DFT results

DFT-r2SCAN gives Mn6TeO12 [R-3] a unit cell volume (hexagonal axes, 57 atoms) of 595.6 Å³.
DFT-r2SCAN gives Zr3Tm [P6_3/mmc] a unit cell volume (Z = 2) of 197.8 Å³.
GFN1-xTB (tight binding) gives GaCu8 [I4/mmm] a unit cell volume (Z = 2) of 261.5 Å³.
r²SCAN+rVV10 predicts that Al3AsO6 [P2_1/m] has a unit cell volume (Z = 2) of 209.6 Å³.
DFT-PBEsol gives AuTaBr6 [R-3] a unit cell volume (hexagonal axes, Z = 3) of 658.2 Å³ and a volume per atom of 27.42 Å³.
DFT-r2SCAN predicts that SnMgSm [I4/mmm] has a unit cell volume (12 atoms) of 318.7 Å³.
DFT-PBEsol gives Sn2Ni3Co3 [Pm] a unit cell volume (Z = 1) of 99.44 Å³.
DFT-PBEsol predicts that Zn2Ag3Nb [P4/mmm] has a unit cell volume of 94.25 Å³ and a number of atoms in the cell of 6.